HSE06 with spin–orbit coupling gives hole carriers in AuSbTe in C2/c a thermoelectric power at 600 K and a carrier density of 1e+18 cm⁻³ of 22 μV/K, a thermoelectric power at 600 K and a carrier density of 1e+19 cm⁻³ of 365 μV/K, a thermoelectric power at 600 K and a carrier density of 1e+20 cm⁻³ of 265 μV/K and a thermoelectric power at 600 K and a carrier density of 1e+21 cm⁻³ of 93 μV/K. HSE06 with spin–orbit coupling predicts that conduction electrons in Zn<sub>2</sub>GeS<sub>4</sub> in I-42m has a thermoelectric power at 600 K and a carrier density of 1e+18 cm⁻³ of -519 μV/K, a thermoelectric power at 600 K and a carrier density of 1e+19 cm⁻³ of -331 μV/K, a thermoelectric power at 600 K and a carrier density of 1e+20 cm⁻³ of -196 μV/K and a thermoelectric power at 600 K and a carrier density of 1e+21 cm⁻³ of -103 μV/K. HSE06 with spin–orbit coupling gives hole carriers in Zn<sub>2</sub>SnS<sub>4</sub> in I-42m a thermoelectric power at 600 K and a carrier density of 1e+18 cm⁻³ of 710 μV/K, a thermoelectric power at 600 K and a carrier density of 1e+19 cm⁻³ of 512 μV/K, a thermoelectric power at 600 K and a carrier density of 1e+20 cm⁻³ of 318 μV/K and a thermoelectric power at 600 K and a carrier density of 1e+21 cm⁻³ of 145 μV/K. r²SCAN with spin–orbit coupling predicts that conduction electrons in DySe<sub>2</sub> in P4/nmm (remark: The undoped crystal's own electrons and holes change the coefficient by 10 μV/K or more up to 10²¹ per cm³ at 300 K, up to 10²¹ at 600 K and up to 10²¹ at 900 K, and the second set's often at heavier doping and lower temperature too. Those values, of which some even have their sign reversed, hang on the overlap, and on giving electrons and holes the same relaxation time. r2SCAN can close a real gap) has a thermoelectric power at 600 K and a carrier density of 1e+18 cm⁻³ of 1 μV/K, a thermoelectric power at 600 K and a carrier density of 1e+19 cm⁻³ of 1 μV/K, a thermoelectric power at 600 K and a carrier density of 1e+20 cm⁻³ of 1 μV/K and a thermoelectric power at 600 K and a carrier density of 1e+21 cm⁻³ of 2 μV/K. HSE06 with spin–orbit coupling predicts that hole carriers in La<sub>2</sub>Ti<sub>2</sub>O<sub>5</sub>S<sub>2</sub> in I4/mmm has a thermoelectric power at 600 K and a carrier density of 1e+18 cm⁻³ of 581 μV/K, a thermoelectric power at 600 K and a carrier density of 1e+19 cm⁻³ of 384 μV/K, a thermoelectric power at 600 K and a carrier density of 1e+20 cm⁻³ of 200 μV/K and a thermoelectric power at 600 K and a carrier density of 1e+21 cm⁻³ of 99 μV/K. HSE06 with spin–orbit coupling predicts that conduction electrons in Cd<sub>2</sub>Sn<sub>2</sub>Sb<sub>3</sub>As in C2 has a thermoelectric power at 600 K and a carrier density of 1e+18 cm⁻³ of -96 μV/K and a thermoelectric power at 600 K and a carrier density of 1e+19 cm⁻³ of -75 μV/K. HSE06 with spin–orbit coupling gives holes in K3CaHP2O8 in C2/m a thermoelectric power at 600 K and a carrier density of 1e+18 cm⁻³ of 781 μV/K, a thermoelectric power at 600 K and a carrier density of 1e+19 cm⁻³ of 582 μV/K, a thermoelectric power at 600 K and a carrier density of 1e+20 cm⁻³ of 386 μV/K and a thermoelectric power at 600 K and a carrier density of 1e+21 cm⁻³ of 201 μV/K. r²SCAN with spin–orbit coupling gives conduction electrons in WMo<sub>3</sub>Te<sub>6</sub>Se<sub>2</sub> in P-6m2 (remark: The undoped crystal's own electrons and holes change the coefficient by 10 μV/K or more up to 10¹⁸ per cm³ at 600 K and up to 10¹⁹ at 900 K, and the second set's often at heavier doping and lower temperature too. Those values hang on the gap, and on giving electrons and holes the same relaxation time. r2SCAN usually makes a gap too narrow) a thermoelectric power at 600 K and a carrier density of 1e+18 cm⁻³ of -269 μV/K, a thermoelectric power at 600 K and a carrier density of 1e+19 cm⁻³ of -298 μV/K and a thermoelectric power at 600 K and a carrier density of 1e+20 cm⁻³ of -115 μV/K. HSE06 with spin–orbit coupling gives hole carriers in NbOF<sub>3</sub> in Cmcm a thermoelectric power at 600 K and a carrier density of 1e+18 cm⁻³ of 730 μV/K, a thermoelectric power at 600 K and a carrier density of 1e+19 cm⁻³ of 531 μV/K, a thermoelectric power at 600 K and a carrier density of 1e+20 cm⁻³ of 334 μV/K and a thermoelectric power at 600 K and a carrier density of 1e+21 cm⁻³ of 145 μV/K. HSE06 with spin–orbit coupling predicts that conduction electrons in defect chalcopyrite CdGa<sub>2</sub>S<sub>4</sub> in I-4 has a thermoelectric power at 600 K and a carrier density of 1e+18 cm⁻³ of -400 μV/K, a thermoelectric power at 600 K and a carrier density of 1e+19 cm⁻³ of -210 μV/K and a thermoelectric power at 600 K and a carrier density of 1e+20 cm⁻³ of -70 μV/K. HSE06 with spin–orbit coupling gives hole carriers in YSc<sub>3</sub>O<sub>6</sub> in Ia-3 a thermoelectric power at 600 K and a carrier density of 1e+18 cm⁻³ of 784 μV/K, a thermoelectric power at 600 K and a carrier density of 1e+19 cm⁻³ of 586 μV/K, a thermoelectric power at 600 K and a carrier density of 1e+20 cm⁻³ of 387 μV/K and a thermoelectric power at 600 K and a carrier density of 1e+21 cm⁻³ of 188 μV/K. HSE06 with spin–orbit coupling predicts that conduction electrons in SrMgGe in Pnma has a thermoelectric power at 600 K and a carrier density of 1e+18 cm⁻³ of -274 μV/K, a thermoelectric power at 600 K and a carrier density of 1e+19 cm⁻³ of -345 μV/K, a thermoelectric power at 600 K and a carrier density of 1e+20 cm⁻³ of -202 μV/K and a thermoelectric power at 600 K and a carrier density of 1e+21 cm⁻³ of -103 μV/K. HSE06 with spin–orbit coupling gives hole carriers in LaMg<sub>3</sub>Sb<sub>3</sub> in R-3 a thermoelectric power at 600 K and a carrier density of 1e+18 cm⁻³ of 466 μV/K, a thermoelectric power at 600 K and a carrier density of 1e+19 cm⁻³ of 276 μV/K, a thermoelectric power at 600 K and a carrier density of 1e+20 cm⁻³ of 131 μV/K and a thermoelectric power at 600 K and a carrier density of 1e+21 cm⁻³ of 46 μV/K. HSE06 with spin–orbit coupling gives conduction electrons in Sr<sub>3</sub>Zr<sub>2</sub>O<sub>7</sub> in I4/mmm a thermoelectric power at 600 K and a carrier density of 1e+18 cm⁻³ of -551 μV/K, a thermoelectric power at 600 K and a carrier density of 1e+19 cm⁻³ of -353 μV/K, a thermoelectric power at 600 K and a carrier density of 1e+20 cm⁻³ of -164 μV/K and a thermoelectric power at 600 K and a carrier density of 1e+21 cm⁻³ of -42 μV/K. HSE06 with spin–orbit coupling predicts that electrons in NaBeSb in P63/mmc has a thermoelectric power at 600 K and a carrier density of 1e+18 cm⁻³ of -674 μV/K, a thermoelectric power at 600 K and a carrier density of 1e+19 cm⁻³ of -476 μV/K, a thermoelectric power at 600 K and a carrier density of 1e+20 cm⁻³ of -282 μV/K and a thermoelectric power at 600 K and a carrier density of 1e+21 cm⁻³ of -120 μV/K. r²SCAN with spin–orbit coupling predicts that conduction electrons in Ba<sub>5</sub>TeS<sub>4</sub> in C2/m has a thermoelectric power at 600 K and a carrier density of 1e+18 cm⁻³ of -592 μV/K, a thermoelectric power at 600 K and a carrier density of 1e+19 cm⁻³ of -395 μV/K, a thermoelectric power at 600 K and a carrier density of 1e+20 cm⁻³ of -205 μV/K and a thermoelectric power at 600 K and a carrier density of 1e+21 cm⁻³ of -57 μV/K.